Computed values

Compound & Symmetry & Functional & Result \\
\hline
Nb4InC2P & P-6m2 & HSE06 & volume of the conventional unit cell 116.4 Å³; number of formula units Z 1; volume per atom 14.55 Å³ \\
Cs3Bi7O9Te3 & P63cm & r2SCAN & volume of the conventional unit cell 1439 Å³; number of atoms in the cell 44 \\
Zn2GeSiN4 & I-4 & r2SCAN+D3(BJ)-ATM & volume of the conventional unit cell 171.0 Å³; number of atoms in the cell 16 \\
GaNiRuTi & P4mm & PET-OMat-S (machine-learned potential) & volume of the conventional unit cell (4 atoms) 54.71 Å³ \\
Na3TeF & Pm-3m & HSE06 & volume of the conventional unit cell 103.2 Å³; number of formula units Z 1 \\
NiIr & Pnma & r2SCAN & volume of the conventional unit cell (8 atoms) 99.60 Å³ \\
L12 PbPt3 & Pm-3m & r2SCAN & volume of the conventional unit cell 68.58 Å³; number of formula units Z 1 \\
Mg2SrO3 & P-3m1 & r2SCAN & volume of the conventional unit cell (6 atoms) 69.90 Å³ \\
SrNi3 & R-3m & PBEsol & volume of the conventional unit cell (hexagonal axes) 539.7 Å³; number of atoms in the cell 36; volume per atom 14.99 Å³ \\
Rh3Lu3LiNa2Sb3 & Imm2 & PBEsol & volume of the conventional unit cell 433.2 Å³; number of atoms in the cell 24 \\
Hg2MgSe3 & Cm & PET-OMat-S+D3(BJ) (machine-learned potential) & volume of the conventional unit cell 338.4 Å³; number of formula units Z 2 \\
Ga4PBi2Sb & P-42m & rSCAN & volume of the conventional unit cell 223.9 Å³; number of atoms in the cell 8 \\
RhSr2As & Amm2 & r2SCAN+rVV10 & volume of the conventional unit cell (Z = 2) 215.0 Å³; volume per atom 26.87 Å³ \\
Sn2Zn6La2Ge & Amm2 & PBEsol & volume of the conventional unit cell (22 atoms) 448.1 Å³; volume per atom 20.37 Å³ \\
PbLa3O2 & I4/mmm & r2SCAN & volume of the conventional unit cell (Z = 2) 287.3 Å³ \\
silver(I) cyanide & P6mm & PBEsol+D3(BJ) & volume of the conventional unit cell (Z = 1) 46.16 Å³; volume per atom 15.39 Å³ \\
Ti2SrCaO6 & P4mm & SevenNet-l3i5 (machine-learned potential) & volume of the conventional unit cell (10 atoms) 122.1 Å³; volume per atom 12.21 Å³ \\
CdKCsO2 & C2/m & PBEsol & volume of the conventional unit cell 429.1 Å³; number of atoms in the cell 20 \\
LaCd4Ba & F-43m & PET-OMAD-S (machine-learned potential) & volume of the conventional unit cell (24 atoms) 640.4 Å³ \\
FeMn2Sb & F-43m & LDA & volume of the conventional unit cell 200.4 Å³; number of atoms in the cell 16 \\
Bi4Se3Te3 & C2/m & PET-MAD-S 1.6+D3(BJ) (machine-learned potential) & volume of the conventional unit cell 635.2 Å³; number of formula units Z 2 \\
GaAlCdPtSc4 & R3m & PBEsol & volume of the conventional unit cell (hexagonal axes) 453.7 Å³; number of formula units Z 3 \\
Al5CoRu4 & P4/mmm & r2SCAN & volume of the conventional unit cell (Z = 1) 129.1 Å³ \\
Ga2NP & P3m1 & PBEsol & volume of the conventional unit cell (4 atoms) 62.05 Å³; volume per atom 15.51 Å³ \\
CaMgTi4O8 & Amm2 & MACE-MPA-0 (machine-learned potential) & volume of the conventional unit cell 295.9 Å³; number of atoms in the cell 28 \\
NiPtSi & Pm & MACE-MPA-0 (machine-learned potential) & volume of the conventional unit cell (9 atoms) 118.1 Å³ \\
NbSn2Te6 & C2/m & optPBE-vdW & volume of the conventional unit cell (18 atoms) 577.3 Å³ \\
Cd5MgSe4Te2 & P31m & PBEsol & volume of the conventional unit cell (12 atoms) 356.6 Å³; volume per atom 29.72 Å³ \\
Al4BAs3Sb2 & R3m & HSE06 & volume of the conventional unit cell (hexagonal axes) 708.0 Å³; number of formula units Z 3 \\
Ga4InAs5 & R3m & PBE & volume of the conventional unit cell (hexagonal axes, 30 atoms) 746.3 Å³ \\
SnCdZr4C2 & P-6m2 & LDA & volume of the conventional unit cell (8 atoms) 139.0 Å³ \\
Mo5O12 & Ia-3d & r2SCAN+U & volume of the conventional unit cell (136 atoms) 2281 Å³; volume per atom 16.77 Å³ \\